NbV2Ga in P4_2/mmc by r²SCAN => volume of the unit cell (8 atoms) 122.9 Å³, volume per atom 15.36 Å³
RbBa2O6At in R-3 by r²SCAN => unit cell volume (hexagonal axes) 552.3 Å³, number of formula units Z 3
VAl3O6 in R3 by PBEsol => cell volume V (hexagonal axes, 30 atoms) 268.5 Å³
SnCdTe2 in P3m1 by vdW-DF3-opt2 => cell volume V (8 atoms) 292.8 Å³